Calculated properties

With r²SCAN, we obtain for the 99Ru Mössbauer parameters of Hf$_{2}$RuIr in P4/mmm an isomeric shift of ruthenium referred to Ru metal of -0.15 mm/s, a nuclear quadrupole coupling constant of ruthenium of -0.02 mm/s, a V$_{zz}$ at the Ru nucleus of -0.22 ×10²¹ V/m² and an asymmetry parameter of the electric field gradient at Ru of 0.00.
With r²SCAN, we obtain for the 99Ru Mössbauer parameters of A-site-ordered perovskite LaCu$_{3}$Ru$_{4}$O$_{12}$ an isomeric shift of ruthenium referred to Ru metal of -0.42 mm/s, a nuclear quadrupole coupling constant of ruthenium of 0.09 mm/s, a V$_{zz}$ at the Ru nucleus of 1.18 ×10²¹ V/m² and an asymmetry parameter of the electric field gradient at Ru of 0.00.
With r²SCAN, we obtain for 99Ru Mössbauer spectroscopy of RuHfSr3O7 in I4mm, #107 an isomeric shift of ruthenium referred to Ru metal of -0.35 mm/s, a nuclear quadrupole coupling constant of ruthenium of -0.63 mm/s, a V$_{zz}$ at the Ru nucleus of -8.08 ×10²¹ V/m² and an asymmetry parameter of the electric field gradient at Ru of 0.00.
With r²SCAN, we obtain for the 99Ru Mössbauer parameters of ScHfRuIr in F$\bar{4}$3m an isomeric shift of ruthenium referred to Ru metal of -0.20 mm/s and a nuclear quadrupole coupling constant of ruthenium of 0.00 mm/s.
With r²SCAN, we obtain for the 99Ru Mössbauer parameters of Ta$_{3}$RuPt$_{2}$ in Pmma an isomeric shift of ruthenium referred to Ru metal of -0.01 mm/s, a nuclear quadrupole coupling constant of ruthenium of -0.47 mm/s, a V$_{zz}$ at the Ru nucleus of -6.03 ×10²¹ V/m² and an asymmetry parameter of the electric field gradient at Ru of 0.12.
With r²SCAN, we obtain for the 99Ru Mössbauer parameters of Y$_{7}$RuS$_{5}$ in Cmc2$_{1}$ an isomeric shift of ruthenium referred to Ru metal of 0.06 mm/s, a nuclear quadrupole coupling constant of ruthenium of -0.96 mm/s, a V$_{zz}$ at the Ru nucleus of -12.4 ×10²¹ V/m² and an asymmetry parameter of the electric field gradient at Ru of 0.14.
Calculations on the 99Ru Mössbauer parameters of La$_{2}$Mg$_{4}$RuPd in Amm2 with r²SCAN yield an isomeric shift of ruthenium referred to Ru metal of -0.29 mm/s, a nuclear quadrupole coupling constant of ruthenium of 0.98 mm/s, a V$_{zz}$ at the Ru nucleus of 12.6 ×10²¹ V/m² and an asymmetry parameter of the electric field gradient at Ru of 0.56.
With r²SCAN, we obtain for the 99Ru Mössbauer parameters of NiRuF$_{6}$ in R$\bar{3}$ an isomeric shift of ruthenium referred to Ru metal of -0.37 mm/s, a nuclear quadrupole coupling constant of ruthenium of 1.86 mm/s, a V$_{zz}$ at the Ru nucleus of 24.0 ×10²¹ V/m² and an asymmetry parameter of the electric field gradient at Ru of 0.05.
With r²SCAN, we obtain for the 99Ru Mössbauer parameters of V$_{4}$Fe$_{3}$Ru in P4/mmm an isomeric shift of ruthenium referred to Ru metal of 0.35 mm/s, a nuclear quadrupole coupling constant of ruthenium of 0.06 mm/s, a V$_{zz}$ at the Ru nucleus of 0.78 ×10²¹ V/m² and an asymmetry parameter of the electric field gradient at Ru of 0.00.
With r²SCAN, we obtain for the 99Ru Mössbauer spectrum of La2Ru in P42/mnm an isomeric shift of ruthenium referred to Ru metal of 0.33 mm/s, a nuclear quadrupole coupling constant of ruthenium of -0.17 mm/s, a V$_{zz}$ at the Ru nucleus of -2.16 ×10²¹ V/m² and an asymmetry parameter of the electric field gradient at Ru of 0.51.
With r²SCAN, we obtain for the 99Ru Mössbauer parameters of RuRhAl$_{2}$ in Fm$\bar{3}$m an isomeric shift of ruthenium referred to Ru metal of -0.45 mm/s and a nuclear quadrupole coupling constant of ruthenium of 0.00 mm/s.
Calculations on the 99Ru Mössbauer parameters of NbRu$_{2}$Zn in P4/mmm with r²SCAN yield an isomeric shift of ruthenium referred to Ru metal of -0.25 mm/s, a nuclear quadrupole coupling constant of ruthenium of -0.55 mm/s, a V$_{zz}$ at the Ru nucleus of -7.13 ×10²¹ V/m² and an asymmetry parameter of the electric field gradient at Ru of 0.00.
Calculations on the 99Ru Mössbauer parameters of Zr$_{5}$Ru in C2/m with r²SCAN yield an isomeric shift of ruthenium referred to Ru metal of 0.02 mm/s, a nuclear quadrupole coupling constant of ruthenium of -0.47 mm/s, a V$_{zz}$ at the Ru nucleus of -6.04 ×10²¹ V/m² and an asymmetry parameter of the electric field gradient at Ru of 0.63.
With r²SCAN, we obtain for the 99Ru Mössbauer spectrum of La4RuRh in C2/c an isomeric shift of ruthenium referred to Ru metal of 0.27 mm/s, a nuclear quadrupole coupling constant of ruthenium of 0.32 mm/s, a V$_{zz}$ at the Ru nucleus of 4.18 ×10²¹ V/m² and an asymmetry parameter of the electric field gradient at Ru of 0.25.
Calculations on the 99Ru Mössbauer parameters of Ru$_{2}$Rh$_{5}$Pt$_{5}$ in C2/m with r²SCAN yield an isomeric shift of ruthenium referred to Ru metal of -0.26 mm/s, a nuclear quadrupole coupling constant of ruthenium of 0.10 mm/s, a V$_{zz}$ at the Ru nucleus of 1.30 ×10²¹ V/m² and an asymmetry parameter of the electric field gradient at Ru of 0.98.
With r²SCAN, we obtain for the 99Ru Mössbauer parameters of Hf$_{3}$NiRu$_{2}$ in P4/mmm an isomeric shift of ruthenium referred to Ru metal of -0.06 mm/s, a nuclear quadrupole coupling constant of ruthenium of 0.06 mm/s, a V$_{zz}$ at the Ru nucleus of 0.81 ×10²¹ V/m² and an asymmetry parameter of the electric field gradient at Ru of 0.00.